Calculated properties

With r2SCAN + spin-orbit coupling, we obtain for CaYAgTe2Se (space group #63) a valence spin splitting of 0.00 meV, a valence spin splitting coefficient α of 0.00 eV Å, a conduction spin splitting of 0.00 meV and a conduction spin splitting coefficient α of 0.00 eV Å.
Calculations on LiPbVO5 (space group #15) with r2SCAN + spin-orbit coupling yield a valence spin splitting of 0.00 meV, a valence spin splitting coefficient α of 0.00 eV Å, a conduction spin splitting of 0.00 meV and a conduction spin splitting coefficient α of 0.00 eV Å.
With r2SCAN + spin-orbit coupling, we obtain for BaRe2O8·H2O (space group #2) a valence spin splitting of 0.00 meV, a valence spin splitting coefficient α of 0.00 eV Å, a conduction spin splitting of 0.00 meV and a conduction spin splitting coefficient α of 0.00 eV Å.
With r2SCAN + spin-orbit coupling, we obtain for C2H10N2O6P2Zn2 (space group #14) a valence spin splitting of 0.00 meV, a valence spin splitting coefficient α of 0.00 eV Å, a conduction spin splitting of 0.00 meV and a conduction spin splitting coefficient α of 0.00 eV Å.
Calculations on TlInCl2 (space group #38) with r2SCAN + spin-orbit coupling yield a valence spin splitting of 15 meV and a conduction spin splitting of 350 meV.
Calculations on ZrSe2S (space group #11) with r2SCAN + spin-orbit coupling yield a valence spin splitting of 0.00 meV, a valence spin splitting coefficient α of 0.00 eV Å, a conduction spin splitting of 0.00 meV and a conduction spin splitting coefficient α of 0.00 eV Å.
With r2SCAN + spin-orbit coupling, we obtain for Y2AlF9 (space group #164) a valence spin splitting of 0.00 meV, a valence spin splitting coefficient α of 0.00 eV Å, a conduction spin splitting of 0.00 meV and a conduction spin splitting coefficient α of 0.00 eV Å.
With r2SCAN + spin-orbit coupling, we obtain for Rb2KTiOF5 (space group #107) a valence spin splitting of 0.00 meV and a conduction spin splitting of 0.00 meV.
With r2SCAN + spin-orbit coupling, we obtain for Y3InS6 (space group #36) a valence spin splitting of 0.00 meV and a conduction spin splitting of 5 meV.
With r2SCAN + spin-orbit coupling, we obtain for BaCaAsCl (space group #160) a valence spin splitting of 0.00 meV, a conduction spin splitting of 0.00 meV and a conduction spin splitting coefficient α of 0.05 eV Å.
Calculations on Tl3Cd2SnF9 (space group #164) with r2SCAN + spin-orbit coupling yield a valence spin splitting of 0.00 meV, a valence spin splitting coefficient α of 0.00 eV Å, a conduction spin splitting of 0.00 meV and a conduction spin splitting coefficient α of 0.00 eV Å.
With r2SCAN + spin-orbit coupling, we obtain for BaGaAsO (space group #186) a valence spin splitting of 0.00 meV, a conduction spin splitting of 0.00 meV and a conduction spin splitting coefficient α of 0.13 eV Å.